At the r2SCAN level, the zirconium ruthenium phosphide Zr3Ru4P4 (space group Immm, no. 71) shows a maximum ρλ over the transport axes of 35.8 ×10⁻¹⁶ Ω m². At the r2SCAN level, Ca2Ag2In intermetallic (space group C2/c, no. 15) shows a maximum ρλ over the transport axes of 26.7 ×10⁻¹⁶ Ω m². According to r2SCAN, ScMg2In intermetallic (space group P4/mmm, no. 123) has a maximum ρλ over the transport axes of 15.2 ×10⁻¹⁶ Ω m². According to r2SCAN, TiCo5Ga2 (space group I4/mmm) has a maximum ρλ over the transport axes of 31.8 ×10⁻¹⁶ Ω m² and a degree of spin polarization of the current of 72 %. At the r2SCAN level, AmZnSbO (space group P4/nmm, no. 129) shows a maximum ρλ over the transport axes of 130 ×10⁻¹⁶ Ω m² and a degree of spin polarization of the current of -32 %. At the r2SCAN level, the lanthanum ruthenium germanide La3RuGe2 (space group Pnma, no. 62) shows a maximum ρλ over the transport axes of 150 ×10⁻¹⁶ Ω m². According to r2SCAN, Sc3Mg3In2 (space group Pmmm) has a maximum ρλ over the transport axes of 20.8 ×10⁻¹⁶ Ω m² and a degree of spin polarization of the current of -13 %. At the r2SCAN level, Pd8Al intermetallic (space group I4/mmm, no. 139) shows a maximum ρλ over the transport axes of 7.94 ×10⁻¹⁶ Ω m².